According to r²SCAN, orthorhombic Hg2SeTe (space group #24) has an energy relative to the P-4m2 ordering with 33% unlike pairs of -1.992 meV/atom.